Computed values

crystal & space group & method & remark & maximum zone-center phonon frequency (no LO-TO splitting) [cm^-1] \\
\hline
RhCuGeS4 & Imma & r2SCAN & without LO-TO splitting & 406 \\